DFT results

Task: estimate the SCAN+rVV10 result for Cs2LiBiBr6 (Fm-3m).
Answer: cell volume V 1355 Å³, number of formula units Z 4 and volume per atom 33.88 Å³